Computed values

| formula | space group | functional | result |
|---|---|---|---|
| Na3Ni4O8 | P1 | PBE+U | volume of the unit cell 164.1 Å³; number of atoms in the cell 15; volume per atom 10.94 Å³ |
| B4COCl6 | Pnma | rev-vdW-DF2 | volume of the unit cell (Z = 4) 1042 Å³ |
| AlCo2Ga | Fm-3m | SOGGA | volume of the unit cell (16 atoms) 180.1 Å³ |
| AgGaHfPd | F-43m | GGA-PBEsol | volume of the unit cell 264.4 Å³; number of atoms in the cell 16 |
| stannic sulfide (SnS2) | Fd-3m | LAK | volume of the unit cell 1158 Å³; number of formula units Z 16; volume per atom 24.13 Å³ |
| K3O4Br | I4/mmm | SevenNet-0 (machine-learned potential) | volume of the unit cell 376.1 Å³; number of formula units Z 2 |
| ErNiGa5 | P4/mmm | r²SCAN | volume of the unit cell (Z = 1) 117.9 Å³ |
| Al3MgSr2 | R-3m | r²SCAN | volume of the unit cell (hexagonal axes) 452.0 Å³; number of formula units Z 3 |
| CoCu3Ni4 | P4/mmm | EAM (force field) | volume of the unit cell 90.12 Å³; number of atoms in the cell 8 |
| ScZn3Zr12 | P4/mmm | r²SCAN | volume of the unit cell 339.4 Å³; number of atoms in the cell 16 |
| NdPa2O6 | P-3m1 | HSE | volume of the unit cell 123.2 Å³; number of atoms in the cell 9 |
| AuPt | R-3m | GGA-PBEsol | volume of the unit cell (hexagonal axes) 95.92 Å³; number of formula units Z 3 |
| InBP2 | P-4m2 | GGA-PBEsol | volume of the unit cell 70.05 Å³; number of atoms in the cell 4 |
| C12H12Br2Cl2AgN2 | P-1 | rVV10 | volume of the unit cell (31 atoms) 379.8 Å³ |
| NiSi2Zr | P4/mmm | GGA-PBE | volume of the unit cell (4 atoms) 58.46 Å³ |
| AuRuVZn | F-43m | r²SCAN | volume of the unit cell (16 atoms) 231.8 Å³; volume per atom 14.49 Å³ |